First-principles data

Calculations on Cs2NaLuCl6 in P-3m1 with PBE yield a volume of the conventional unit cell of 344.5 Å³ and a number of formula units Z of 1.
With optB88-vdW, we obtain for Ta3W5 in Im-3m a volume of the conventional unit cell (Z = 2) of 267.2 Å³ and a volume per atom of 16.70 Å³.
Calculations on CdBiO2Cl in P21/m with OFR2 yield a volume of the conventional unit cell of 186.8 Å³, a number of formula units Z of 2 and a volume per atom of 18.68 Å³.
With r2SCAN+rVV10, we obtain for CsSO3F in P21/c a volume of the conventional unit cell (Z = 4) of 428.6 Å³.
With r2SCAN+rVV10, we obtain for C7H12N12O4S in P-1 a volume of the conventional unit cell (72 atoms) of 694.8 Å³.
With r2SCAN, we obtain for AlLaCu in P4/nmm a volume of the conventional unit cell (6 atoms) of 127.3 Å³ and a volume per atom of 21.22 Å³.
With PBE, we obtain for BaSrHf2O6 in P4/mmm a volume of the conventional unit cell of 144.6 Å³, a number of formula units Z of 1 and a volume per atom of 14.46 Å³.
With PBEsol, we obtain for HfZrN2O in I4mm a volume of the conventional unit cell of 173.2 Å³, a number of formula units Z of 2 and a volume per atom of 17.32 Å³.